Computed values

We ran r2SCAN on BaSrPd2In4 (Amm2, No. 38) and found that its resistivity at 300 K (a) is 25 μΩ cm, its resistivity at 300 K (b) is 26 μΩ cm and its resistivity at 300 K (c) is 30 μΩ cm.